DFT results

R-3m silver indium oxide (01-12) with a Pm-3m LaPd3(100) overlayer; r2SCAN+rVV10 (remark: this method failed a lab check: work of separation); interfacial work of separation: 1.80 J m⁻²
P-1 HZO(001) [baddeleyite (001)] with a P-62m tantalum nitride (10-11) overlayer; r2SCAN+rVV10 (remark: this method failed a lab check: work of separation); interfacial work of separation: 2.37 J m⁻²
P4_12_12 silica(101) with a P6_3/mmc carbon(0001) overlayer; r2SCAN+rVV10 (remark: this method failed a lab check: work of separation); interfacial work of separation: 0.250 J m⁻²
magnesium oxide (001) covered by nickel(111); r2SCAN+rVV10 (remark: this method failed a lab check: a work of adhesion's change between two substrates); interfacial work of separation: 1.08 J m⁻²; work of adhesion (lesser of the work of separation and twice the metal surface energy): 1.08 J m⁻²; θc: 124 degrees [measured: Ni on MgO: work of adhesion 0.788 J/m² (liquid metal, sessile drop)]